* simple cubic Bi (Pm-3m): rSCAN (remark: doubtful) mean density of states in a window of roughly ±0.4 eV centred on EF 0.580 states/eV per atom
* Zr4N4Cl3Br, Va_Cl⁰ center (site 1 of 2) in a sheet, 36-atom cell, chemical potentials of the pure elements: MACE-MPA-0+D3(BJ) (machine-learned potential) defect formation energy 3.3 eV
* tetragonal Ba2IrNbO6 (P4/mmm, tetragonal): DFT (r2SCAN) ρ 8.11 g/cm^3, energy above the convex hull of competing phases 57 meV per atom, cohesive energy Ec 6.04 eV/atom
* cubic Ti3NbN4 (Pm-3m, cubic): DFT (PBEsol) electron-phonon resistivity at 300 K 20 μΩ-cm